Calculated properties

| formula | symmetry | case | theory | remark | result |
|---|---|---|---|---|---|
| orthorhombic Ag₇Zn₅Sn | Imm2 | - | r²SCAN | - | Sn 5p electron count per atom (filled states) 3.3; occupied Sn 5p band center relative to the Fermi level -2.85 eV |
| Te4Sb3AsCl4 | Cm | -1% biaxial strain in the (001) plane | rVV10 | - | calculated energy gap 0.56 eV |
| rhombohedral CaNi₃(CO₃)₄ | R32 | - | r2SCAN+U | - | energy above the hull (EAH) 22 meV/atom; crystal density 3.80 g/cm3 |
| L10 MnGa | P4/mmm | - | r²SCAN | - | bulk modulus 100 GPa |
| Hg3SnSeTe3 | P4/mmm | - | GGA-PBEsol | - | bulk modulus 56 GPa |
| C2/m SrBi2O4(100) on R-3 Ba2BiSbO6(10-14) | - | - | r2SCAN+rVV10 | - | work of separation 0.479 J/m²; shortest film–substrate distance 2.85 Å; interfacial dipole energy -0.597 eV |
| GaAl5PAs5 | P3m1 | - | GGA-PBEsol | - | average electron effective mass 0.12 m_e |
| monoclinic Ca₂NbWO₆ | P2₁/c | - | r2SCAN+U and HSE06 | - | electronic dielectric constant 7.29; ionic dielectric constant 15.7; refraction index 2.70; birefringence Δn 0.059; R (below E_g) 0.211; electronic polarizability volume 19.8 Å³ per formula unit |
| monoclinic AuTlCl₄ | C2/m | on the lattice of AuTlBr4 | SCAN | doubtful | hole eff. mass (directional harmonic avg.) 2.139 m_e |
| orthorhombic ScNpO₄ | Cmmm | - | HSE | - | calculated energy gap 3.19 eV |
| tetragonal Y₅RuRh₄ | P4/mmm | - | r²SCAN | - | mean Bader atomic volume of yttrium 14.5 Å³; mean Bader atomic volume of ruthenium 25.2 Å³; mean Bader atomic volume of rhodium 25.2 Å³ |
| rhombohedral ZnCrF₆ | R-3 | (0001) slab, terminated by a half-occupied layer of Zn over 3 F, from the bulk band edges | r2SCAN+U | - | surface electron affinity (EA) 8.43 eV |
| V3WB8 | P6/mmm | - | GGA-PBEsol | - | average volume per atom 7.9 Å³ per atom |
| monoclinic NaPbTaO₅ | C2/c | - | r²SCAN | - | average electron effective mass 0.37 m_e |
| diamond-cubic Ge | - | (P(Ge) + N(Ge)) complex | HSE | shallow levels aren't counted | charge state with the lowest formation energy at every E_F in the gap 0 e |
| cubic Sc₆Pd₇Al₁₆ | Fm-3m | - | r²SCAN | the magnetic order is undecided | maximum local magnetic moment 0.28 μ_B; volume magnetization μ_0M 0.08 T; magnitude of the spin polarisation P at the Fermi energy 12 %; ferromagnetic stabilization energy relative to the lowest competing magnetic order 0.0 meV per magnetic atom |
| trigonal MgPdTeO₆ | P-31c | mobile holes (h⁺) | r2SCAN+SOC | - | S at carrier concentration 1e+18 cm⁻³ and T = 300 K 784 μV K⁻¹; S at carrier concentration 1e+19 cm⁻³ and T = 300 K 585 μV K⁻¹; S at carrier concentration 1e+20 cm⁻³ and T = 300 K 387 μV K⁻¹; S at carrier concentration 1e+21 cm⁻³ and T = 300 K 190 μV K⁻¹ |
| Ca2Zn2In | Immm | - | r²SCAN | - | E_form -0.40 eV/atom |
| trigonal Zr₃SSe₃Te₂ | P3m1 | Sc(Zr) center (site 3 of 3), 1 in 12 | optB88-vdW | - | average DOS within approximately ±0.4 eV of the Fermi level 0.213 states/eV per atom |
| orthorhombic GaAlP₂S₈ | P222 | mobile holes (h⁺) | r2SCAN+SOC | - | S at carrier concentration 1e+18 cm⁻³ and T = 600 K 686 μV K⁻¹; S at carrier concentration 1e+19 cm⁻³ and T = 600 K 488 μV K⁻¹; S at carrier concentration 1e+20 cm⁻³ and T = 600 K 293 μV K⁻¹; S at carrier concentration 1e+21 cm⁻³ and T = 600 K 118 μV K⁻¹ |
| hcp Ru | - | +1.5% uniaxial strain along [11-20], other dimensions held | GGA-PBEsol | - | average DOS within approximately ±0.2 eV of the Fermi level 0.805 states/eV per atom; average v_F 6.474 10⁵ m/s; energy relative to the unstrained structure 5.437 meV/atom; longitudinal stress in uniaxial tension (+) or compression (−) 8.909 GPa |
| RbSbS2 | P-1 | F on S's site, site 2i at 0.33 0.98 0.37 | r2SCAN+rVV10 with HSE06 band edges | - | emission FWHM at 300 K for hole capture in charge state -1 0.39 eV |
| hexagonal PdPtGe | P6₃mc | - | PET-OMat-S (machine-learned potential) | - | lowest Γ-point phonon frequency excluding acoustic modes (imaginary reported as negative) 74.88 1/cm |
| tetragonal Pd₅CdSe | P4/mmm | - | r²SCAN | - | G 46.3 GPa; E-modulus 126 GPa; Poisson's ratio σ 0.36; crystal density 10.5 g/cm3; bulk modulus B 145 GPa; Ranganathan–Ostoja-Starzewski anisotropy index 0.31 |
| Sc4InC2As | P-6m2 | - | r²SCAN | - | principal EFG component V_zz at the As site -21.2 ×10²¹ V/m²; arsenic electric field gradient (EFG) asymmetry parameter 0.00; modulus of the arsenic nuclear quadrupole coupling e²Qq/h 159 MHz; max. NQR freq. (As) 79.6 MHz |
| Tl2CrO4 | C2/m | - | r²SCAN | - | highest longitudinal-optic (LO) polar mode frequency 942 1/cm |
| anti-Ruddlesden–Popper Ca₄As₂O | I4/mmm | - | HSE12s | - | average volume per atom 22.7 Å³ per atom |
| tetragonal PdAuIn₄ | P4/mmm | - | mBEEF | - | average volume per atom 22.3 Å³ per atom |
| orthorhombic Sc₃CuO | Cmcm | - | r²SCAN | - | shortest Sc–O bond length 2.25 Å; shortest Sc–Cu bond length 2.70 Å |
| cubic Ra₂ZnIrO₆ | Fm-3m | - | r²SCAN | - | energy above the hull (EAH) 3 meV/atom; cohesive energy (E_coh) 4.76 eV/atom; crystal density 9.65 g/cm3; formation energy per atom including spin-orbit coupling -1.914 eV/atom |
| cubic Ta₅Nb₃ | Im-3m | - | PET-OMat-S (machine-learned potential) | - | average volume per atom 18.3 Å³ per atom |
| AgAlSiS4 | I-4 | at 600 K | r²SCAN | - | κ_lat 1.3 W m⁻¹ K⁻¹; phonon thermal conductivity of the isotopically pure crystal 1.3 W m⁻¹ K⁻¹; κ_L at 100 nm grain size 0.96 W m⁻¹ K⁻¹; lattice thermal diffusivity (D_lat) 0.74 mm²/s; volumetric specific heat at constant volume 1.79 MJ/(m³ K); heat-capacity-weighted anharmonic phonon linewidth as a percentage of frequency 6.1 |